Task: estimate the SCAN result for cubic cesium lead chloride in Pm-3m.
Answer: unit cell volume 178.8 Å³ and number of formula units Z 1

Task: estimate the PET-OMAD-S (machine-learned potential) result for CaMg2Cu4 in I4/mmm.
Answer: unit cell volume 231.0 Å³, number of formula units Z 2 and volume per atom 16.50 Å³

Q: What does r²SCAN give for B3Al2P2Sb3 in R3m?
A: The unit cell volume (hexagonal axes, 30 atoms) is 575.0 Å³.

Q: What does LDA give for B20 cobalt monosilicide?
A: The unit cell volume (8 atoms) is 82.39 Å³.

Q: What does r²SCAN give for Gd16O21 in R3?
A: The unit cell volume (hexagonal axes) is 1899 Å³ and the number of atoms in the cell is 111.

Task: estimate the LDA result for ScAlN2 in R-3m.
Answer: unit cell volume (hexagonal axes) 113.8 Å³ and number of formula units Z 3

Q: What does r2SCAN+rVV10 give for NaLiPo in P4/nmm?
A: The unit cell volume is 158.7 Å³ and the number of formula units Z is 2.

Task: estimate the r²SCAN result for BaMg2N2 in P-3m1.
Answer: unit cell volume (Z = 1) 78.40 Å³ and volume per atom 15.68 Å³

Q: What does PET-MAD-S 1.6 (machine-learned potential) give for BAlSbAs in P1?
A: The unit cell volume is 332.8 Å³ and the number of formula units Z is 4.

Task: estimate the GGA-PBEsol result for tetragonal PbTiO3 in P4mm.
Answer: unit cell volume (5 atoms) 62.93 Å³

Task: estimate the vdW-DF2 result for Ir3PtGa4 in P4/mmm.
Answer: unit cell volume (8 atoms) 127.9 Å³

Q: What does HSE give for anti-CdI2-type dititanium oxide in P-3m1?
A: The unit cell volume (Z = 1) is 35.73 Å³.

Task: estimate the PET-OMat-S (machine-learned potential) result for Y3GaSe2 in Immm.
Answer: unit cell volume (12 atoms) 296.3 Å³

Q: What does LDA give for stannite-type CZTSe?
A: The unit cell volume (16 atoms) is 353.2 Å³ and the volume per atom is 22.07 Å³.

Q: What does SevenNet-l3i5 (machine-learned potential) give for orthorhombic thulium manganite?
A: The unit cell volume (20 atoms) is 228.2 Å³.

Task: estimate the OFR2 result for Nb4Mo3Pt in Pmmm.
Answer: unit cell volume 131.4 Å³, number of atoms in the cell 8 and volume per atom 16.42 Å³

Q: What does r²SCAN give for Mg2MnSbN in P4/mmm?
A: The unit cell volume (Z = 1) is 80.40 Å³.

Task: estimate the r2SCAN+rVV10 result for Ta7W in Pm-3.
Answer: unit cell volume 143.7 Å³ and number of atoms in the cell 8

Q: What does rev-vdW-DF2 give for NaGaSSe in P3m1?
A: The unit cell volume (4 atoms) is 97.01 Å³.

Task: estimate the HSE result for ordered Rh5Zn0.5Cd0.5 in I4/mmm.
Answer: unit cell volume (24 atoms) 335.3 Å³

Q: What does r²SCAN give for Zr7SiO16 in P1?
A: The unit cell volume (48 atoms) is 549.1 Å³.

Q: What does BEEF-vdW give for LiAl2TaO6 in R-3?
A: The unit cell volume (hexagonal axes, 30 atoms) is 314.4 Å³ and the volume per atom is 10.48 Å³.

Task: estimate the GGA-PBEsol result for ZrTiSi in Ima2.
Answer: unit cell volume (12 atoms) 204.8 Å³

Task: estimate the GGA-PBEsol result for Pb4Bi in P-3m1.
Answer: unit cell volume (5 atoms) 150.9 Å³ and volume per atom 30.17 Å³